FeIn2S4 in I-42m, at 300 K by r²SCAN+rVV10 => wavenumber below which vibrational modes carry 50% of the heat current 40 1/cm, wavenumber below which vibrational modes carry 90% of the heat current 75 1/cm